Compound; Space group; Method; Result
NaAgBi2S4; I-4m2, no. 119; DFT-r2SCAN; "energy above hull (E_hull) 34 meV/atom; cohesive energy (E_coh) 3.11 eV/atom; density 6.14 g/cm3; formation energy with SOC -0.486 eV/atom"
PaTiCl6; C2/m, no. 12; r2SCAN+U+rVV10; "energy above hull (E_hull) 33 meV/atom; density 3.78 g/cm3; formation energy with SOC -2.048 eV/atom"